Calculated properties

At the r²SCAN level, HfScN2 (110) (P4/mmm, No. 123) (outermost layer HfScN2, subsurface HfScN2) shows a direction-averaged surface stress (tensile positive) of 3.4 N/m.

According to r²SCAN, the (101) surface of EuC2 (I4/mmm) (ending in half a plane of Eu over C) has a direction-averaged surface stress (tensile positive) of -0.7 N/m.